Simulation summary

A (010)-oriented surface of CaNiAl4 (Cmcm, No. 63) was studied in r2SCAN, where its adsorption energy of whole NH3 in r2SCAN equals -0.85 eV.

Within r2SCAN, the (100) surface of Zr5Si2As2 (Cmce) is found to have an adsorption energy of whole NH3 in r2SCAN of -0.98 eV.